DFT results

r2SCAN + SOC run on AgBr5Cs2Pd (P4/mmm) finished: valence spin splitting = 0.00 meV, valence spin splitting coefficient α = 0.00 eV Å, conduction spin splitting = 0.00 meV, conduction spin splitting coefficient α = 0.00 eV Å